Calculated properties

With r2SCAN with the coupling to phonons, we obtain for AlLi$_{2}$B$_{2}$ (R$\bar{3}$m, rhombohedral) (spin-orbit: if heavy) a Sommerfeld coefficient γ in r2SCAN, with any correction for spin-orbit coupling of 4.91 mJ/(mol K²).
With r2SCAN with the coupling to phonons, we obtain for Zr3NbC (C2/m) a Sommerfeld coefficient γ in r2SCAN, with any correction for spin-orbit coupling of 9.63 mJ/(mol K²).